First-principles data

Formula, Symmetry, Method, net magnetization [Bohr magnetons per atom]
HfCoIrAl, "F-43m, cubic", r2SCAN meta-GGA, 0.00